Simulation summary

* Ba₂Bi₂O₇ (#74), Rb_Ba (site 2 of 2), 1 in every 8 substituted: PET-MAD-S 1.6 (machine-learned potential) substitution energy 4.65 eV
* Lu₂Ge₂O₇ (#12), Cl_O (site 3 of 3), 1 in every 21 substituted: DFT-PBEsol substitution energy 3.57 eV
* L21 TiCu₂Al, Pd_Cu, 1 in every 16 substituted: DFT-HSE06 (remark: doubtful: it includes the strain energy of another functional's geometry) substitution energy -1.44 eV
* Ca2SnO4 (Pbam), Sc substituting for Ca, 1 in 8: DFT-r2SCAN substitution energy 0.48 eV